DFT results

Compound; Symmetry; Functional; Result
Cu2Cd Laves phase; P63/mmc; r2SCAN; "elastic stiffness C11 165 GPa; elastic stiffness C12 97.9 GPa; elastic stiffness C13 86.6 GPa; elastic stiffness C33 187 GPa; elastic stiffness C44 28.0 GPa"
Cs3MgH5; I4/mcm; r2SCAN; "elastic stiffness C11 20.6 GPa; elastic stiffness C12 6.5 GPa; elastic stiffness C13 8.2 GPa; elastic stiffness C33 24.1 GPa; elastic stiffness C44 10.0 GPa; elastic stiffness C66 9.1 GPa"
Ba2MnPd3As4; P-4m2; r2SCAN; "elastic stiffness C11 128 GPa; elastic stiffness C12 49.5 GPa; elastic stiffness C13 58.3 GPa; elastic stiffness C33 109 GPa; elastic stiffness C44 48.4 GPa; elastic stiffness C66 26.9 GPa"
HfVZn4; F-43m; r2SCAN; "elastic stiffness C11 222 GPa; elastic stiffness C12 70.3 GPa; elastic stiffness C44 75.4 GPa"
BiTiNbO6; P1; r2SCAN; "elastic stiffness C24 10.8 GPa; elastic stiffness C25 15.0 GPa; elastic stiffness C26 4.0 GPa; elastic stiffness C34 25.1 GPa; elastic stiffness C35 -24.1 GPa; elastic stiffness C36 -9.8 GPa"
ordered CuTe0.5S0.5; P-4m2; r2SCAN; "elastic stiffness C11 106 GPa; elastic stiffness C12 51.9 GPa; elastic stiffness C13 67.3 GPa; elastic stiffness C33 103 GPa; elastic stiffness C44 26.0 GPa; elastic stiffness C66 9.6 GPa"
triclinic iron vanadate; P-1; r²SCAN+U; "elastic stiffness C11 192 GPa; elastic stiffness C12 70.4 GPa; elastic stiffness C13 55.1 GPa; elastic stiffness C22 170 GPa; elastic stiffness C23 74.1 GPa; elastic stiffness C33 134 GPa"
Ti8C4N3; C2/m; r2SCAN; "elastic stiffness C44 180 GPa; elastic stiffness C55 186 GPa; elastic stiffness C66 187 GPa; elastic stiffness C15 -0.5 GPa; elastic stiffness C25 0.6 GPa; elastic stiffness C35 -0.7 GPa"
Co9FeO20; P-1; r²SCAN+U+rVV10; "elastic stiffness C44 10.9 GPa; elastic stiffness C55 11.7 GPa; elastic stiffness C66 124 GPa; elastic stiffness C14 0.0 GPa; elastic stiffness C15 -5.7 GPa; elastic stiffness C16 -2.0 GPa"
C12H24Cl2CuMn2N4O8; P-1; r²SCAN+rVV10; "elastic stiffness C11 32.1 GPa; elastic stiffness C12 16.7 GPa; elastic stiffness C13 15.6 GPa; elastic stiffness C22 28.7 GPa; elastic stiffness C23 10.3 GPa; elastic stiffness C33 32.9 GPa"
Sr4Au3Sn; Pmm2; r2SCAN; "elastic stiffness C11 47.4 GPa; elastic stiffness C12 35.1 GPa; elastic stiffness C13 28.0 GPa; elastic stiffness C22 62.7 GPa; elastic stiffness C23 27.7 GPa; elastic stiffness C33 65.0 GPa"
Mg3Mo2O8(SeO3); P-1; r2SCAN; "elastic stiffness C45 3.5 GPa; elastic stiffness C46 3.7 GPa; elastic stiffness C56 4.9 GPa"
TiTaPdPt; P4mm; r2SCAN; "elastic stiffness C11 254 GPa; elastic stiffness C12 187 GPa; elastic stiffness C13 170 GPa; elastic stiffness C33 258 GPa; elastic stiffness C44 112 GPa; elastic stiffness C66 118 GPa"
TiPd2Zn; Pmmn; r2SCAN; "elastic stiffness C44 47.5 GPa; elastic stiffness C55 32.7 GPa; elastic stiffness C66 43.2 GPa"
CaSb3; P-1; r²SCAN+rVV10; "elastic stiffness C24 -1.4 GPa; elastic stiffness C25 -1.7 GPa; elastic stiffness C26 5.2 GPa; elastic stiffness C34 -1.3 GPa; elastic stiffness C35 14.7 GPa; elastic stiffness C36 -3.3 GPa"
La5BiS4; I4/mmm; r²SCAN+rVV10; "elastic stiffness C11 125 GPa; elastic stiffness C12 78.2 GPa; elastic stiffness C13 20.5 GPa; elastic stiffness C33 187 GPa; elastic stiffness C44 23.4 GPa; elastic stiffness C66 82.9 GPa"
Fe23O25; P-1; r²SCAN+U; "elastic stiffness C44 69.2 GPa; elastic stiffness C55 56.9 GPa; elastic stiffness C66 70.4 GPa; elastic stiffness C14 6.6 GPa; elastic stiffness C15 -6.5 GPa; elastic stiffness C16 -4.6 GPa"
Sc6TeSe5; C2/m; r2SCAN; "elastic stiffness C11 133 GPa; elastic stiffness C12 49.6 GPa; elastic stiffness C13 61.7 GPa; elastic stiffness C22 135 GPa; elastic stiffness C23 61.4 GPa; elastic stiffness C33 117 GPa"
Hg2SnSiP4; I-4; r2SCAN; "elastic stiffness C11 108 GPa; elastic stiffness C12 54.9 GPa; elastic stiffness C13 59.5 GPa; elastic stiffness C33 103 GPa; elastic stiffness C44 50.1 GPa; elastic stiffness C66 48.8 GPa"
TeSe2; P1; r²SCAN+rVV10; "elastic stiffness C45 -1.3 GPa; elastic stiffness C46 1.4 GPa; elastic stiffness C56 -9.1 GPa"
Sr8CoMn2N8; C2/m; r2SCAN; "elastic stiffness C11 103 GPa; elastic stiffness C12 38.4 GPa; elastic stiffness C13 41.5 GPa; elastic stiffness C22 147 GPa; elastic stiffness C23 43.5 GPa; elastic stiffness C33 120 GPa"
Pd3Au2Sb; Cmmm; r2SCAN; "elastic stiffness C11 181 GPa; elastic stiffness C12 107 GPa; elastic stiffness C13 146 GPa; elastic stiffness C22 173 GPa; elastic stiffness C23 155 GPa; elastic stiffness C33 169 GPa"
CrNi12Al3; P4/mmm; r2SCAN; "elastic stiffness C11 282 GPa; elastic stiffness C12 161 GPa; elastic stiffness C13 162 GPa; elastic stiffness C33 279 GPa; elastic stiffness C44 148 GPa; elastic stiffness C66 148 GPa"
AgTa2F12; P-1; r²SCAN+rVV10; "elastic stiffness C24 3.7 GPa; elastic stiffness C25 -1.6 GPa; elastic stiffness C26 3.9 GPa; elastic stiffness C34 0.8 GPa; elastic stiffness C35 -0.5 GPa; elastic stiffness C36 -3.3 GPa"